First-principles data

Q: What does r²SCANh give for ZnWO4 in P2/c?
A: The volume of the conventional unit cell is 130.7 Å³ and the number of atoms in the cell is 12.